{"formula": "Mn3Pd2", "sg": "#10", "xc": "r2SCAN+rVV10", "total magnetic moment per formula unit [μB]": 0.00}
{"formula": "CsNa2AuS2", "sg": "#58", "xc": "r2SCAN+rVV10", "net moment [μB per formula unit]": 0.00}
{"formula": "Sr2CoSnO6", "sg": "#148", "xc": "r2SCAN+rVV10", "magnetic moment [μB/formula unit]": 0.00}
{"formula": "HfZnSi", "sg": "Pnma", "xc": "DFT-r2SCAN", "magnetic moment [μB per formula unit]": 0.00}
{"formula": "RuB4", "sg": "Pmmn", "xc": "DFT-r2SCAN", "magnetic moment [μB per formula unit]": 0.00}
{"formula": "ScNiP", "sg": "Pnma", "xc": "DFT-r2SCAN", "net magnetic moment [μB/formula unit]": 0.00}
{"formula": "rhombohedral BiFeO3", "xc": "PBEsol+U", "magnetic moment [μB per formula unit]": 0.00}
{"formula": "Ni2BeSi2", "sg": "#164", "xc": "DFT-r2SCAN", "net magnetic moment per formula unit [μB]": 0.00}
{"formula": "hexagonal perovskite Ba3Ir2NiO9", "xc": "PBE+U", "total spin moment [μB per formula unit]": 0.00}
{"formula": "NaZnBi", "sg": "#129", "xc": "DFT-r2SCAN", "net magnetic moment [μB/formula unit]": 0.00}
{"formula": "HfPdGe", "sg": "#189", "xc": "DFT-r2SCAN", "net magnetic moment [μB per formula unit]": 0.00}
{"formula": "ScTiIr2", "sg": "#225", "xc": "DFT-r2SCAN", "net magnetic moment per formula unit [μB]": 0.70}